Computed values

KInSn2Br6 [C2/c] was studied in r2SCAN+rVV10, where its abs(C<sub>Q</sub>) for In equals 47.9 MHz, its In NQR frequency ν<sub>NQR</sub> (highest line) equals 7.69 MHz, its V<sub>zz</sub>(Sn) equals -8.47 ×10²¹ V/m² and its asymmetry parameter η of the Sn EFG tensor equals 0.68.
Ca<sub>9</sub>In<sub>4</sub>N [I4/m] was studied in DFT (r2SCAN), where its abs(C<sub>Q</sub>) for N equals 1.25 MHz and its N NQR frequency ν<sub>NQR</sub> (highest line) equals 0.940 MHz.
Mg2NiPt [I4/mmm] was studied in DFT (r2SCAN), where its abs(C<sub>Q</sub>) for Ni equals 3.14 MHz and its Ni NQR frequency ν<sub>NQR</sub> (highest line) equals 1.57 MHz.
Within DFT (r2SCAN), Pd2CuGa6 [P-3m1] is found to have an abs(C<sub>Q</sub>) for Cu of 4.51 MHz and a Cu NQR frequency ν<sub>NQR</sub> (highest line) of 2.25 MHz.
Within DFT (r2SCAN), SrAg<sub>2</sub>TiS<sub>4</sub> [I222] is found to have an abs(C<sub>Q</sub>) for S of 7.85 MHz and a S NQR frequency ν<sub>NQR</sub> (highest line) of 3.93 MHz.
Within DFT (r2SCAN), ZrAlSb<sub>2</sub> [Amm2] is found to have an abs(C<sub>Q</sub>) for Al of 7.91 MHz and an Al NQR frequency ν<sub>NQR</sub> (highest line) of 2.10 MHz.
Within DFT (r2SCAN), HfCuSi2 [P4/nmm] is found to have an abs(C<sub>Q</sub>) for Cu of 4.91 MHz and a Cu NQR frequency ν<sub>NQR</sub> (highest line) of 2.45 MHz.
Au3ZnGa [P21/m] was studied in DFT (r2SCAN), where its abs(C<sub>Q</sub>) for Ga equals 21.9 MHz and its Ga NQR frequency ν<sub>NQR</sub> (highest line) equals 12.2 MHz.
KMnFeCl<sub>6</sub> [P312] was studied in r2SCAN+U+rVV10, where its abs(C<sub>Q</sub>) for Cl equals 17.4 MHz and its Cl NQR frequency ν<sub>NQR</sub> (highest line) equals 9.72 MHz.
CaNiZnGe2 [I-4m2] was studied in DFT (r2SCAN), where its abs(C<sub>Q</sub>) for Ni equals 5.19 MHz, its Ni NQR frequency ν<sub>NQR</sub> (highest line) equals 2.59 MHz, its V<sub>zz</sub>(Zn) equals -0.40 ×10²¹ V/m², its asymmetry parameter η of the Zn EFG tensor equals 0.00, its abs(C<sub>Q</sub>) for Zn equals 1.19 MHz and its Zn NQR frequency ν<sub>NQR</sub> (highest line) equals 0.356 MHz.
TlCaVCl<sub>6</sub> [P312] was studied in r2SCAN+U+rVV10, where its abs(C<sub>Q</sub>) for Cl equals 17.3 MHz and its Cl NQR frequency ν<sub>NQR</sub> (highest line) equals 9.05 MHz.
Pd2Pt4Cu [C2/m] was studied in DFT (r2SCAN), where its abs(C<sub>Q</sub>) for Cu equals 4.10 MHz and its Cu NQR frequency ν<sub>NQR</sub> (highest line) equals 2.09 MHz.
Within DFT (r2SCAN), Sc2InGa2 [P4/mbm] is found to have an abs(C<sub>Q</sub>) for In of 28.7 MHz, an In NQR frequency ν<sub>NQR</sub> (highest line) of 4.78 MHz, a V<sub>zz</sub>(Ga) of -6.84 ×10²¹ V/m², an asymmetry parameter η of the Ga EFG tensor of 0.84, an abs(C<sub>Q</sub>) for Ga of 28.3 MHz and a Ga NQR frequency ν<sub>NQR</sub> (highest line) of 15.7 MHz.
Within r2SCAN+U, RbSrCrF<sub>6</sub> [Imma] is found to have an abs(C<sub>Q</sub>) for Sr of 61.9 MHz, a Sr NQR frequency ν<sub>NQR</sub> (highest line) of 9.82 MHz, a V<sub>zz</sub>(Cr) of 6.44 ×10²¹ V/m², an asymmetry parameter η of the Cr EFG tensor of 0.01, an abs(C<sub>Q</sub>) for Cr of 23.3 MHz and a Cr NQR frequency ν<sub>NQR</sub> (highest line) of 11.7 MHz.
Hf<sub>3</sub>ZnIn<sub>2</sub> [P4/mmm] was studied in DFT (r2SCAN), where its abs(C<sub>Q</sub>) for In equals 252 MHz and its In NQR frequency ν<sub>NQR</sub> (highest line) equals 42.0 MHz.
Within r2SCAN+rVV10, Fr2NaAlSb2 [Ibam] is found to have an abs(C<sub>Q</sub>) for Sb of 178 MHz and a Sb NQR frequency ν<sub>NQR</sub> (highest line) of 52.3 MHz.
Within r2SCAN+rVV10, calcium chloride iodide [Pnma] is found to have an abs(C<sub>Q</sub>) for I of 33.2 MHz, an I NQR frequency ν<sub>NQR</sub> (highest line) of 9.53 MHz, a V<sub>zz</sub>(Cl) of -2.25 ×10²¹ V/m², an asymmetry parameter η of the Cl EFG tensor of 0.37, an abs(C<sub>Q</sub>) for Cl of 4.45 MHz and a Cl NQR frequency ν<sub>NQR</sub> (highest line) of 2.28 MHz.
Ca<sub>2</sub>Co<sub>2</sub>RhIr<sub>2</sub>B<sub>4</sub> [Fmmm] was studied in DFT (r2SCAN), where its abs(C<sub>Q</sub>) for Co equals 31.1 MHz, its Co NQR frequency ν<sub>NQR</sub> (highest line) equals 6.05 MHz, its V<sub>zz</sub>(Rh) equals 5.49 ×10²¹ V/m² and its V<sub>zz</sub>(B) equals 0.70 ×10²¹ V/m².
Within DFT (r2SCAN), Ca<sub>6</sub>ON<sub>2</sub>F<sub>3</sub> [C2/m] is found to have an abs(C<sub>Q</sub>) for N of 0.360 MHz and a N NQR frequency ν<sub>NQR</sub> (highest line) of 0.346 MHz.
Within DFT (r2SCAN), Sc3Mg3PtSi2 [P-62m] is found to have an abs(C<sub>Q</sub>) for Mg of 4.98 MHz, a Mg NQR frequency ν<sub>NQR</sub> (highest line) of 1.44 MHz and an asymmetry parameter η of the Si EFG tensor of 0.00.
Within DFT (r2SCAN), CaCoP [P2<sub>1</sub>3] is found to have an abs(C<sub>Q</sub>) for Co of 6.33 MHz, a Co NQR frequency ν<sub>NQR</sub> (highest line) of 1.36 MHz, a V<sub>zz</sub>(P) of 3.38 ×10²¹ V/m² and an asymmetry parameter η of the P EFG tensor of 0.00.
Within DFT (r2SCAN), CsGaBP<sub>2</sub>O<sub>8</sub>(OH) [P2<sub>1</sub>/c] is found to have an abs(C<sub>Q</sub>) for Ga of 9.05 MHz, a Ga NQR frequency ν<sub>NQR</sub> (highest line) of 4.83 MHz, a V<sub>zz</sub>(H) of 4.39 ×10²¹ V/m², an asymmetry parameter η of the H EFG tensor of 0.06, an abs(C<sub>Q</sub>) for H of 0.303 MHz and a H NQR frequency ν<sub>NQR</sub> (highest line) of 0.232 MHz.
ScPd<sub>7</sub>Sb<sub>2</sub> [I4/mmm] was studied in DFT (r2SCAN), where its abs(C<sub>Q</sub>) for Sb equals 97.2 MHz and its Sb NQR frequency ν<sub>NQR</sub> (highest line) equals 29.2 MHz.
Within r2SCAN+rVV10, C<sub>5</sub>H<sub>7</sub>NO<sub>5</sub>S [P2<sub>1</sub>/c] is found to have an abs(C<sub>Q</sub>) for S of 15.1 MHz and a S NQR frequency ν<sub>NQR</sub> (highest line) of 7.60 MHz.